Calculated properties

formula; symmetry; method; computed electronic band gap [eV]
LiCa2CoH6; Fm-3m; HSE06 hybrid DFT; 2.1